Calculated properties

Compound; Symmetry; Theory; Computed smallest direct band-gap energy E_g,dir [eV]
triclinic potassium manganese oxide (K2Mn3O7); P-1, No. 2; HSE06; 3.43